{"compound": "SrMgCoF6", "space_group": "P-31c", "system": "(10-11) surface, ending in F over F and Co and, on the other side, ending in F over F and Mg", "method": "r2SCAN+U", "surface energy γ̄ (mean of top and bottom surfaces) [J m⁻²]": 0.76, "E_SS − E_V (filled surface states) [eV]": 0.24, "depth of empty surface states below the conduction band minimum [eV]": 0.70, "mean tensile surface stress τ (in-plane average) [N/m]": 0.4}
{"compound": "omega-Zr", "system": "(0001) slab, Zr-terminated, with 2 Zr beneath and, on the other side, terminated by 2 Zr, with Zr beneath", "method": "r2SCAN", "surface energy γ̄ (mean of top and bottom surfaces) [J m⁻²]": 1.94, "mean tensile surface stress τ (in-plane average) [N/m]": 1.3, "experiment": "Zr (α (hcp), P63/mmc): mean surface energy = 1.9 J/m²"}
{"compound": "La3PdAg2In3", "space_group": "P-62m", "system": "(11-20) surface, ending in 2 In over PdAg2 and, on the other side, ending in In over 2 La", "method": "r2SCAN", "surface energy γ̄ (mean of top and bottom surfaces) [J m⁻²]": 0.99, "mean tensile surface stress τ (in-plane average) [N/m]": 0.6}
{"compound": "Al4C2SeS", "space_group": "I-4", "system": "(101) slab, terminated by half a plane of Se, with Al beneath", "method": "r2SCAN", "surface energy γ̄ (mean of top and bottom surfaces) [J m⁻²]": 1.63, "mean tensile surface stress τ (in-plane average) [N/m]": 0.4}
{"compound": "A15 Nb3Ga", "space_group": "Pm-3n", "system": "(110) slab, terminated by half a plane of Nb, with Nb and Nb beneath and, on the other side, terminated by half a plane of Nb, with Ga beneath", "method": "r2SCAN", "surface energy γ̄ (mean of top and bottom surfaces) [J m⁻²]": 2.22, "mean tensile surface stress τ (in-plane average) [N/m]": 1.8}
{"compound": "stannite Cu2CdGeSe4", "space_group": "I-42m", "system": "(101) slab, terminated by half a plane of Cd, with Se beneath", "method": "r2SCAN", "surface energy γ̄ (mean of top and bottom surfaces) [J m⁻²]": 0.49, "mean tensile surface stress τ (in-plane average) [N/m]": -0.2}
{"compound": "MoAl4", "space_group": "Cm", "system": "(001) slab, Mo-terminated, with 2 Al beneath and, on the other side, terminated by 2 Al, with Al beneath", "method": "r2SCAN", "surface energy γ̄ (mean of top and bottom surfaces) [J m⁻²]": 1.71, "mean tensile surface stress τ (in-plane average) [N/m]": 1.0}
{"compound": "Ba2Pd3AgIn4", "space_group": "P-4m2", "system": "(001) slab, Pd-terminated, with 2 In beneath and, on the other side, Ba-terminated, with In beneath", "method": "r2SCAN", "surface energy γ̄ (mean of top and bottom surfaces) [J m⁻²]": 0.82, "mean tensile surface stress τ (in-plane average) [N/m]": -0.6}